Simulation summary

According to r²SCAN, RhGaSn (F-43m) has a shear modulus G of 28.4 GPa, a modulus of elasticity in tension of 78.9 GPa, a Poisson's coefficient ν of 0.39, a mass per unit volume of 8.51 g/cm³, a B of 118 GPa and an A_U of 0.06. According to r²SCAN+rVV10, Sr9HO8 (I4/mmm) has a shear modulus G of 55 GPa and a modulus of elasticity in tension of 137 GPa.